Calculated properties

| crystal | symmetry | functional | remark | energy of mixing from RbI and RbH in the Fm-3m structure [meV/atom] |
|---|---|---|---|---|
| tetragonal Rb₂HI | #123 | DFT (PBEsol) | doubtful: the cell and its end members may not have kept one structure | 109.4 |